We ran r2SCAN+rVV10 on orthorhombic Sc4Sb3Te (Cmmm) and found that its net magnetic moment μ is 0.0 Bohr magnetons per atom.
We ran r2SCAN+rVV10 with HSE06 band edges on a Cu2HgSiSe4(010) [Pmn21]/AgCuS(100) [Cmcm] junction and found that its valence band discontinuity ΔEv (positive if higher in Cu2HgSiSe4) is -0.401 eV and its conduction band discontinuity ΔEc (positive if higher in Cu2HgSiSe4) is -0.490 eV.